First-principles data

SrScGa2Al2 (space group P-3m1) was studied in DFT-r2SCAN, where its volume of the conventional unit cell equals 130.9 Å³, its number of formula units Z equals 1 and its volume per atom equals 21.81 Å³.
Pd2NiSn (space group P4/mmm) was studied in DFT-r2SCAN, where its volume of the conventional unit cell equals 59.78 Å³ and its number of atoms in the cell equals 4.
Within DFT-PBE, Hf2Ag (space group I4/mmm) is found to have a cell volume V of 125.0 Å³ and a number of formula units Z of 2.
tetragonal WSi2 (space group I4/mmm) was studied in PET-OMAD-S (machine-learned potential), where its conventional cell volume (Z = 2) equals 80.27 Å³ and its volume per atom equals 13.38 Å³.
ordered Zr0.5Ti0.5Ge (space group Pmmn) was studied in MACE-MPA-0 (machine-learned potential), where its unit cell volume (8 atoms) equals 141.8 Å³.
Within MACE-MPA-0 (machine-learned potential), C1b MnCoSb is found to have a unit cell volume of 214.8 Å³, a number of formula units Z of 4 and a volume per atom of 17.90 Å³.
Within DFT-r2SCAN, TiTa2Fe8Al (space group P3m1) is found to have a unit-cell volume of 157.4 Å³ and a number of formula units Z of 1.
Within DFT-PBEsol, Ag2ZnHfTe4 (space group I-4) is found to have a cell volume V of 494.0 Å³ and a number of atoms in the cell of 16.
Within DFT-PBEsol, Ti2NSb (space group R3m) is found to have a volume of the conventional unit cell (hexagonal axes) of 169.7 Å³ and a number of formula units Z of 3.
Within DFT-PBEsol, Lu2Cr2CSi2 (space group Fmmm) is found to have a volume of the conventional unit cell of 415.7 Å³ and a number of atoms in the cell of 28.
Within DFT-HSE06, Ca2La2N3I (space group R-3m) is found to have a conventional cell volume (hexagonal axes, 24 atoms) of 493.0 Å³.
anatase-type tin(IV) oxide (space group I4_1/amd) was studied in rigid-ion Morse (force field), where its cell volume V (12 atoms) equals 158.7 Å³.
Within MACE-MPA-0 (machine-learned potential), MgCd3Zn2Se6 (space group Cm) is found to have a cell volume V (Z = 2) of 659.9 Å³ and a volume per atom of 27.50 Å³.
Within rev-vdW-DF2, Ge3PO4F3 (space group R3) is found to have a unit cell volume (hexagonal axes) of 519.5 Å³ and a number of atoms in the cell of 33.
MnFeNi2 (space group I-4m2) was studied in DFT-PBEsol (remark: not the ground state), where its conventional cell volume (Z = 2) equals 82.11 Å³ and its volume per atom equals 10.26 Å³.
Within DFT-r2SCAN, LiRuSe2 (space group Cm) is found to have a conventional cell volume (Z = 2) of 157.2 Å³ and a volume per atom of 19.65 Å³.
Within SevenNet-0 (machine-learned potential), gamma′-Ni3Al (space group Pm-3m) is found to have a conventional cell volume of 44.98 Å³ and a number of atoms in the cell of 4.
Within DFT-PBEsol, Tl2SrPbI6 (space group C2/m) is found to have a unit-cell volume of 808.5 Å³ and a number of atoms in the cell of 20.
Within DFT-PBEsol, β-brass (CuZn) (space group Pm-3m) is found to have a volume of the conventional unit cell of 24.60 Å³ and a number of atoms in the cell of 2.
Within DFT-PBEsol, Pd2BeB (space group Amm2) is found to have a volume of the conventional unit cell (8 atoms) of 83.84 Å³.
Within MACE-MPA-0 (machine-learned potential), cobalt monoaluminide (space group P2_13) is found to have a cell volume V (8 atoms) of 96.61 Å³ and a volume per atom of 12.08 Å³.
Cs2Ni3Se4 (space group Fmmm) was studied in MACE-MPA-0 (machine-learned potential), where its cell volume equals 1030 Å³ and its number of formula units Z equals 4.
TiZr2O6 (space group P-3m1) was studied in DFT-PBE, where its volume of the unit cell (Z = 1) equals 95.46 Å³ and its volume per atom equals 10.61 Å³.
Within r²SCAN+rVV10, zinc aluminum telluride (space group Fd-3m) is found to have a conventional cell volume (Z = 8) of 1521 Å³.